DFT (PBEsol) run on MgN2 [No. 139] finished: volume of the unit cell = 58.77 Å³, number of formula units Z = 2